We ran r2SCAN + spin-orbit coupling on electrons in Y$_{2}$S$_{3}$ (No. 62) (remark: The undoped crystal's own electrons and holes change the coefficient by 10 μV/K or more up to 10¹⁸ per cm³ at 900 K, and the second set's often at heavier doping and lower temperature too. Those values hang on the gap, and on giving electrons and holes the same relaxation time. r2SCAN usually makes a gap too narrow. HSE06 gives these bands a gap of 1.44 eV) and found that its 900 K Seebeck coefficient when doped to 1e+18 carriers per cubic centimeter is -528 uV/K, its 900 K Seebeck coefficient when doped to 1e+19 carriers per cubic centimeter is -347 uV/K and its 900 K Seebeck coefficient when doped to 1e+20 carriers per cubic centimeter is -164 uV/K.